## La2Au4Ge3Bi in P-4m2
r2SCAN results
cell volume (Z = 1): 226.5 Å³

## monoclinic Fe2AuC in C2/m, #12
HSE12 results
remark: doubtful
cell volume: 101.6 Å³
number of atoms in the cell: 8
volume per atom: 12.69 Å³